crystal & space group & theory & conventional cell volume (18 atoms) [Å³] \\
\hline
InCr2F6 & C2 & r2SCAN+U & 299.2 \\